First-principles data

We ran PBE on MnP-type PdGe (space group Pnma) and found that its conventional cell volume is 132.4 Å³ and its number of atoms in the cell is 8. We ran PBEsol on Hg3MoN4 (space group Pmn2_1) and found that its conventional cell volume (Z = 2) is 248.8 Å³. When Mo4GeSi7 (space group Pmm2) is calculated with SevenNet-l3i5 (machine-learned potential), the conventional cell volume (12 atoms) is 166.6 Å³ and the volume per atom is 13.89 Å³. We ran PBEsol on In5N2PAs2 (space group Cm) and found that its conventional cell volume is 433.8 Å³ and its number of atoms in the cell is 20.